DFT results

When AgMn₂Se₄ in P2/m is calculated with r²SCAN, the plasma energy is 2.61 eV, the vF,rms is 4.31 ×10⁵ m/s, the figure of merit ρ0λ is 33.1 ×10⁻¹⁶ Ω m², the lowest free-carrier plasma energy is 2.35 eV, the ωp,max is 2.84 eV and the ρλ along the most favorable axis is 29.4 ×10⁻¹⁶ Ω m². When Y4Ni2InGe4 in C2/m is calculated with r²SCAN, the plasma energy is 2.50 eV, the vF,rms is 3.98 ×10⁵ m/s, the figure of merit ρ0λ is 33.2 ×10⁻¹⁶ Ω m², the lowest free-carrier plasma energy is 2.08 eV, the ωp,max is 2.91 eV and the ρλ along the most favorable axis is 25.6 ×10⁻¹⁶ Ω m². We ran r2SCAN+rVV10 on AuSn₃Se₂ in I4/mmm and found that its plasma energy is 5.63 eV, its vF,rms is 10.6 ×10⁵ m/s, its figure of merit ρ0λ is 17.2 ×10⁻¹⁶ Ω m², its lowest free-carrier plasma energy is 5.50 eV, its ωp,max is 5.88 eV and its ρλ along the most favorable axis is 15.6 ×10⁻¹⁶ Ω m². When Li₂NiPdCd₂In₂ in P4̄m2 is calculated with r²SCAN, the plasma energy is 7.07 eV, the vF,rms is 10.0 ×10⁵ m/s, the figure of merit ρ0λ is 10.1 ×10⁻¹⁶ Ω m², the lowest free-carrier plasma energy is 6.64 eV, the ωp,max is 7.27 eV and the ρλ along the most favorable axis is 9.53 ×10⁻¹⁶ Ω m². We ran r2SCAN+rVV10 on La2GaSb in Cmcm and found that its plasma energy is 1.99 eV, its vF,rms is 3.27 ×10⁵ m/s, its figure of merit ρ0λ is 42.9 ×10⁻¹⁶ Ω m², its lowest free-carrier plasma energy is 0.74 eV, its ωp,max is 2.45 eV and its ρλ along the most favorable axis is 29.0 ×10⁻¹⁶ Ω m². When Cu2ZnAlS4 in I-42m is calculated with r²SCAN, the plasma energy is 1.92 eV, the vF,rms is 2.29 ×10⁵ m/s, the figure of merit ρ0λ is 31.7 ×10⁻¹⁶ Ω m², the lowest free-carrier plasma energy is 1.10 eV, the ωp,max is 2.22 eV and the ρλ along the most favorable axis is 24.1 ×10⁻¹⁶ Ω m². We ran r²SCAN on Ca₂YPd₂ in P4/mbm and found that its plasma energy is 2.78 eV, its vF,rms is 3.31 ×10⁵ m/s, its figure of merit ρ0λ is 22.6 ×10⁻¹⁶ Ω m², its lowest free-carrier plasma energy is 2.58 eV, its ωp,max is 3.15 eV and its ρλ along the most favorable axis is 18.7 ×10⁻¹⁶ Ω m². We ran r²SCAN on W₂MnRh₉ in P4/mmm and found that its plasma energy is 4.98 eV, its vF,rms is 4.91 ×10⁵ m/s, its figure of merit ρ0λ is 10.2 ×10⁻¹⁶ Ω m², its lowest free-carrier plasma energy is 4.07 eV, its ωp,max is 5.37 eV and its ρλ along the most favorable axis is 8.72 ×10⁻¹⁶ Ω m². When YZn3 in Cmcm is calculated with r²SCAN, the plasma energy is 4.76 eV, the vF,rms is 6.03 ×10⁵ m/s, the figure of merit ρ0λ is 14.0 ×10⁻¹⁶ Ω m², the lowest free-carrier plasma energy is 3.84 eV, the ωp,max is 5.68 eV and the ρλ along the most favorable axis is 10.1 ×10⁻¹⁶ Ω m². We ran r²SCAN on Ag5Au6Ge in Immm and found that its plasma energy is 5.97 eV, its vF,rms is 9.03 ×10⁵ m/s, its figure of merit ρ0λ is 13.0 ×10⁻¹⁶ Ω m², its lowest free-carrier plasma energy is 5.77 eV, its ωp,max is 6.12 eV and its ρλ along the most favorable axis is 12.3 ×10⁻¹⁶ Ω m². We ran r2SCAN+rVV10 on K3CeSn2Se6 in C2/m and found that its plasma energy is 1.44 eV, its vF,rms is 1.95 ×10⁵ m/s, its figure of merit ρ0λ is 49.0 ×10⁻¹⁶ Ω m², its lowest free-carrier plasma energy is 0.14 eV, its ωp,max is 1.77 eV and its ρλ along the most favorable axis is 32.4 ×10⁻¹⁶ Ω m². When La₈RuAl₂ in C2/m is calculated with r²SCAN, the plasma energy is 2.29 eV, the vF,rms is 2.76 ×10⁵ m/s, the figure of merit ρ0λ is 27.7 ×10⁻¹⁶ Ω m², the lowest free-carrier plasma energy is 2.00 eV, the ωp,max is 2.68 eV and the ρλ along the most favorable axis is 21.2 ×10⁻¹⁶ Ω m².